Computed values

Q: What does r2SCAN+rVV10 give for tetragonal BaSr2Ti2GeO9 in P4/mmm?
A: The ρ_calc is 5.85 g/cm³, the signed distance to the hull of all other phases (positive above) is 22 meV per atom and the cohesive energy of the solid is 6.21 eV/atom.

Q: What does HSE06 hybrid DFT give for a complex of Zn on the Ga site and a vacancy on the Ga sublattice (ZnGa–VGa) in monoclinic IGZO (InGaZnO4) in P2/m (an ordered alloy) (remark: the host may rearrange around Zn_Ga–v_Ga(+2); Zn_Ga–v_Ga(+2) has rearranged away from the named sites; shallow levels aren't counted)?
A: The highest stable charge state is 2 e.

Task: estimate the HSE06 hybrid DFT result for trigonal BaMg2Cl6 in P-31m.
Answer: computed band-gap energy 6.95 eV

Task: estimate the r2SCAN meta-GGA result for YRhO3 in Cmcm.
Answer: shortest Rh–O bond length 2.02 Å and shortest Y–O bond length 2.23 Å

Task: estimate the r2SCAN+rVV10 with HSE06 band edges result for O vacancy in Sr4SbAsO in I4mm (remark: further charges may be stable).
Answer: no. of unpaired e⁻ (charge +2) 0.00, no. of unpaired e⁻ (charge +1) 1 and no. of unpaired e⁻ (charge 0) 0.00

Task: estimate the HSE06 hybrid DFT result for the (001) surface of TiVO4 in C2/m (ending in O over VO, from the bulk band edges).
Answer: surface ionization potential 8.20 eV

Q: What does r2SCAN+rVV10 with HSE06 band edges give for substitutional Sb on the Sn site (SbSn) in monoclinic Pt2SnS6 in C2/m?
A: The no. of unpaired e⁻ (charge +1) is 0.00, the no. of unpaired e⁻ (charge 0) is 1 and the no. of unpaired e⁻ (charge -1) is 0.00.

Task: estimate the r2SCAN meta-GGA result for Ir3PtCu2B3 in Amm2.
Answer: interband contribution to ε_2 at 0.5 eV 38, interband contribution to ε_2 at 0.75 eV 29, interband contribution to ε_2 at 1 eV 25, interband contribution to ε_2 at 1.25 eV 25, interband contribution to ε_2 at 1.5 eV 26 and interband contribution to ε_2 at 2 eV 21

Task: estimate the HSE06 hybrid DFT result for Si on La's site next to interstitial O in hexagonal La2O3 in P-3m1 (remark: the host may rearrange around Si_La–O_i(-3)).
Answer: metastable transition level ε(2−/3−) measured from the VBM 4.43 eV and metastable transition level ε(2−/3−) measured down from the CBM 0.88 eV

Q: What does r2SCAN meta-GGA give for Sr3Pt8Au in R3m?
A: The optical dielectric constant (real part, 633 nm) is -5.4 and the absorptive part ε_2 of the complex permittivity for 633 nm light is 20.

Q: What does r2SCAN meta-GGA give for rhombohedral rubidium hexafluoroantimonate (RbSbF6) in R-3?
A: The n(F 2p) per atom summed over filled states is 5.6 and the occupied F 2p band center relative to the valence band maximum is -1.16 eV.

Q: What does r2SCAN meta-GGA give for monoclinic Pt3IrSi2 in Cm?
A: The cell volume per atom is 15.1 Å3/atom.

Task: estimate the r2SCAN meta-GGA result for monoclinic Hf6Ni2N in C2/m.
Answer: Hf 5d contribution to N(E_F) in states per eV per Hf atom 0.76, Ni 3d contribution to N(E_F) in states per eV per Ni atom 0.39 and N 2p contribution to N(E_F) in states per eV per N atom 0.051

Task: estimate the r2SCAN with spin–orbit coupling result for LaMg3As3 in P63/mmc (remark: The undoped crystal's own electrons and holes change the coefficient by 10 μV/K or more up to 10¹⁸ per cm³ at 900 K, and the second set's often at heavier doping and lower temperature too. Those values hang on the gap, and on giving electrons and holes the same relaxation time. r2SCAN usually makes a gap too narrow. HSE06 gives these bands a gap of 1.20 eV).
Answer: intrinsic Seebeck coefficient along the a axis at 600 K -571 μV K⁻¹ and intrinsic Seebeck coefficient along the a axis at 900 K -424 μV K⁻¹

Q: What does vdW-DF-C09 give for trigonal CoPdAu2In in P3m1 (+2% uniaxial strain along [0001])?
A: The net magnetic moment μ is 0.00 μB/atom.

Q: What does r2SCAN meta-GGA give for the orthorhombic La4AlSi3(001) surface in Pmm2 (top layer La, then Al)?
A: The work function φ is 2.28 eV.

Q: What does r2SCAN meta-GGA give for orthorhombic BaSrSn in Pnma?
A: The mean Ba on-site force constant is 55 N/m, the mean Sr on-site force constant is 36 N/m and the mean Sn on-site force constant is 55 N/m.

Task: estimate the PBE0 result for rhombohedral phosphorus (P) in R-3m (+2.4% uniaxial strain along [0001]).
Answer: computed band-gap energy 4.45 eV
In experiments on unstrained P (black phosphorus), the band gap is 0.3 eV (multilayer).

Task: estimate the r2SCAN+rVV10 result for triclinic C16H16CuN4O8 in P-1.
Answer: saturation magnetization 0.029 T

Q: What does r2SCAN with spin–orbit coupling give for triclinic K2Mg(H2P2O7)2·2H2O in P-1?
A: The spin-splitting energy ΔE (VB) is 0.00 meV, the spin-splitting parameter α of the valence band is 0.00 eV Å, the spin-orbit-induced spin splitting in the conduction band is 0.00 meV and the conduction-band spin-splitting coefficient α is 0.00 eV Å.

Q: What does r2SCAN meta-GGA give for tetragonal URu2Zn in P4/mmm?
A: The avg. Bader charge (U) is 1.17 e, the avg. Bader charge (Ru) is -0.64 e and the avg. Bader charge (Zn) is 0.11 e.

Task: estimate the HSE06 with spin–orbit coupling result for the InAs1−xSbx (x = 0.125)/InAs0.1875P0.5Sb0.3125 heterojunction, coherently strained to (001)-oriented InAs0.875Sb0.125.
Answer: conduction band discontinuity ΔE_c (positive if higher in the second layer) 0.332 eV, valence band discontinuity ΔE_v (positive if higher in the first layer) 0.0257 eV, computed energy gap of the first layer 0.130 eV and computed energy gap of the second layer 0.488 eV

Q: What does HSE06 hybrid DFT give for a complex of substitutional La on the Zr site and the H interstitial (La_Zr–H_i) in tetragonal zirconium silicate (ZrSiO4) in I41/amd?
A: The complex binding energy (energy cost of separating the pair) for Fermi level at the valence band maximum is 0.12 eV, the complex binding energy (energy cost of separating the pair) for Fermi level in the middle of the gap is 0.48 eV, the complex binding energy (energy cost of separating the pair) for Fermi level at the host's own trapped electron's level is -0.04 eV and the complex binding energy (energy cost of separating the pair) for neutral pair from neutral constituents is 5.81 eV.

Task: estimate the r2SCAN meta-GGA result for hexagonal V4C3As in P63/mmc.
Answer: unscreened free-carrier plasma energy ħω_p 3.18 eV, lowest plasmon energy 12.99 eV, plasmonic FOM (−Re ε/Im ε) at 633 nm 0.27, percentage of solar radiation absorbed by an opaque slab 39 %, daylight transmission at 10 nm thickness 25 % and hyperbolic spectral bandwidth Δ(ħω) 0.00 eV

Q: What does r2SCAN with spin–orbit coupling give for CaCl2 in P42/mnm?
A: The spin-splitting energy ΔE (VB) is 0.00 meV, the spin-splitting parameter α of the valence band is 0.00 eV Å, the spin-orbit-induced spin splitting in the conduction band is 0.00 meV and the conduction-band spin-splitting coefficient α is 0.00 eV Å.

Task: estimate the r2SCAN meta-GGA result for trigonal CaScLi2Ga2 in P-3m1 (on the lattice of CaScCu2Ga2).
Answer: lowest Γ-point phonon frequency excluding acoustic modes (imaginary reported as negative) 118.5 1/cm

Task: estimate the r2SCAN meta-GGA result for monoclinic ScPt2Al2 in P21/m.
Answer: interband contribution to ε_2 at 3 eV 11 and interband contribution to ε_2 at 5 eV 11

Q: What does DFT (PBEsol) give for PdAuBi6 in R-3?
A: The bulk elastic modulus is 69 GPa.

Q: What does r2SCAN meta-GGA give for Mg2RhPt in P4/mmm?
A: The bulk elastic modulus is 132 GPa.

Task: estimate the r2SCAN meta-GGA result for orthorhombic V6Mn5Fe in Immm.
Answer: bulk resistivity times mean free path along the axis where the product is largest 12.6 ×10⁻¹⁶ Ω m² and transport spin polarization 56 %

Task: estimate the r2SCAN meta-GGA result for half-Heusler LiCdAs in F-43m.
Answer: shortest Cd–As bond length 2.72 Å and shortest Li–As bond length 2.72 Å

Task: estimate the HSE06 hybrid DFT result for the cubic In3AlP4(210) surface in P-43m (top layer P, then 2 In, from the bulk band edges).
Answer: surface ionization potential 5.18 eV